Computed values

Ca2LaTe8Y5 (R-3m) by r2SCAN+rVV10 -> formation energy -1.67 eV/atom
Zr4CP2N (P-3m1) by r2SCAN -> electrons per atom (filled shells, Zr 4d) 2.8, band centre from the Fermi level (filled shells, Zr 4d) -3.07 eV, electrons per atom (filled shells, C 2p) 3.3, band centre from the Fermi level (filled shells, C 2p) -2.94 eV, electrons per atom (filled shells, P 3p) 3.8, band centre from the Fermi level (filled shells, P 3p) -3.13 eV